First-principles data

Mg2CaLi4Ge2N6 in P-1, no. 2 / r²SCAN / modulus of elasticity in shear: 70 GPa / elastic modulus: 161 GPa
Pt4Ba2GeSb3 in P-4m2, no. 115, (110) plane strained biaxially by +1.6% / OFR2 (remark: doubtful) / electronic density of states near the Fermi level (within about 0.2 eV): 0.580 states/eV per atom
barium tellurite in Pnma, no. 62 / r²SCAN shifted to the HSE06 gap / a-axis refractive index at 589 nm: 1.89 / b-axis refractive index at 589 nm: 1.98 / refractive index n_c at 589 nm: 1.97
amorphous Zr61Ta33Nb6 oxide / r²SCAN+rVV10 (remark: a learned potential made the glass) / isochoric specific heat capacity from harmonic phonons at 500 K: 0.453 J/(g K) / isochoric specific heat capacity from harmonic phonons at 600 K: 0.469 J/(g K)
Ba3GeTe4 in Pmn21 / r²SCAN+rVV10 / V_zz at the Ge nucleus: 10.6 ×10²¹ V/m² / asymmetry parameter of the electric field gradient at Ge: 0.16 / abs(C_Q) for Ge: 50.3 MHz / frequency of the uppermost Ge NQR line: 8.37 MHz
GaSr3 in P4/mmm, no. 123 / r²SCAN / electronic density of states near the Fermi level (within about 0.2 eV): 0.860 states/eV per atom / G_H: 12.20 GPa / Young's modulus (Voigt–Reuss–Hill average): 30.05 GPa / elastic modulus C11: 41.04 GPa / elastic modulus C12: 5.19 GPa / elastic modulus C13: 12.49 GPa
MnCrSe4 in C2/m, no. 12 / PBEsol / total magnetic moment per atom: 0.9 μB/atom
NiSb (10-10)/Rh (100) interface / r²SCAN+rVV10 / separation work: 2.88 J/m2 / minimum distance across the interface d_min: 2.38 Å / work function difference (NiSb minus Rh): -0.47 eV
gallium mononitride, O_N-Sn_Ga associate / r²SCAN / (2+/0) level relative to the valence band maximum: 1.88 eV
RuLuNaH6 in F-43m, no. 216, +6.75% shear deformation between [110] and [001] / LDA (VWN) / calculated energy band gap: 2.5 eV
ThCr2Si2-type Co2TlSe2 / r²SCAN / bulk modulus K: 45 GPa
BiMnAsO5 in P-1, no. 2 / HSE06 / total magnetic moment per atom: 0.0 μB/atom
Ba3AlO3NH2 in Fmm2 / r²SCAN+rVV10 / E_f: -2.2 eV/atom
PtSn (10-11)/ZrN (100) interface / r²SCAN+rVV10 / separation work: 2.39 J/m2 / minimum distance across the interface d_min: 2.13 Å / work function difference (PtSn minus ZrN): 2.77 eV
TiYGe3 in P6_3/mmc, no. 194 / r²SCAN / second-order elastic constant C11: 190 GPa / second-order elastic constant C12: 76.9 GPa / second-order elastic constant C13: 55.3 GPa / second-order elastic constant C33: 164 GPa / second-order elastic constant C44: 53.1 GPa
Rb2NaCdF6 in Fm-3m / r²SCAN / bare intraband plasma frequency ħω_p: 0.70 eV / energy of the lowest plasmon mode: 0.63 eV / transparency window width above the plasmon energy: 0.36 eV / solar absorptivity of the opaque material: 84 % / luminous transmittance T_lum for a 10 nm thin film: 73 % / interband ε_2 averaged over 800–2500 nm: 1.6
SrCa2As2 in P-3m1, at 600 K / r²SCAN+rVV10 / phonon thermal conductivity (κ_ph): 1.8 W/mK / lattice thermal conductivity without isotope scattering: 1.8 W/mK / lattice thermal conductivity of a polycrystal with 100 nm grains: 1.4 W/mK / thermal diffusivity α (lattice only): 1.3 mm²/s / C_V: 1.36 MJ/(m³ K) / heat-capacity-weighted anharmonic linewidth-to-frequency ratio in percent: 3.4
Fe3MnSi4 in R3, no. 146, (01-12) face / r²SCAN / E_surf: 1.9 J/m2
diindium selenide in Pnnm, no. 58 / r²SCAN+rVV10 (remark: has imaginary modes; without LO-TO splitting) / top zone-centre optical mode: 157 cm⁻¹
layered perovskite Ti3La2K2O10 / r²SCAN / modulus of elasticity in shear: 60.3 GPa / elastic modulus: 154 GPa / Poisson coefficient: 0.28 / density: 4.89 g/cc / B: 112 GPa / universal elastic anisotropy index: 1.0
BaF2 (111)/SnSb2Te4 (0001) interface / r²SCAN+rVV10 / separation work: 0.30 J/m2 / minimum distance across the interface d_min: 3.49 Å / interface dipole barrier: 0.00 eV
CdAg2O4 in I4_1/amd, no. 141 / HSE06 / calculated energy band gap: 2.0 eV
CoAsS in P2/m / revTPSS / electronic density of states near the Fermi level (within about 0.2 eV): 0.478 states/eV per atom
Co5CaO10 in C2/c, no. 15 / r²SCAN+U / bulk modulus K: 68 GPa